Simulation summary

1. Al$_3$Co$_4$Ta (No. 139): LDA net magnetic moment 1.68 μB/formula unit
2. AsLi$_8$Mg (No. 186): PBE net magnetic moment 0.00 μB/formula unit
3. BiNaS$_2$ (No. 43): r2SCAN net magnetic moment 0.00 μB/formula unit
4. K$_2$Mn$_8$O$_{17}$ (No. 12): r2SCAN (remark: another spin order may be lower) net magnetic moment 24.00 μB/formula unit
5. Fe$_4$O$_{16}$Rh$_3$RuZn$_4$ (No. 12): HSE06 net magnetic moment 1.00 μB/formula unit
6. hexagonal BaO$_3$Ti (No. 194): HSE06 net magnetic moment 0.00 μB/formula unit
7. AgAl$_8$Ga$_7$Sb$_{16}$ (No. 1): PBEsol net magnetic moment 0.00 μB/formula unit
8. BaNa$_4$O$_3$ (No. 44): r2SCAN net magnetic moment 0.00 μB/formula unit
9. Fe$_3$Li$_4$MnO$_8$ (No. 12): r2SCAN+U net magnetic moment 11.00 μB/formula unit
10. C$_3$Hf$_4$MoN$_2$ (No. 166): r2SCAN net magnetic moment 0.00 μB/formula unit
11. Al$_4$Np (No. 74): PBEsol+SOC (remark: not the ground state) net magnetic moment 3.43 μB/formula unit
12. C$_{10}$H$_{10}$Cu$_2$O$_{12}$ (No. 14): r2SCAN+rVV10 net magnetic moment 0.00 μB/formula unit
13. CoSe$_4$V$_2$ (No. 12): r2SCAN net magnetic moment 0.00 μB/formula unit
14. Co$_3$Ta (No. 59): r2SCAN (remark: another spin order may be lower) net magnetic moment 3.34 μB/formula unit
15. Co$_2$CrNi$_2$ (No. 12): rVV10 (remark: doubtful; another spin order may be lower) net magnetic moment 2.25 μB/formula unit
16. F$_2$IO$_2$Rb (No. 29): r2SCAN+rVV10 net magnetic moment 0.00 μB/formula unit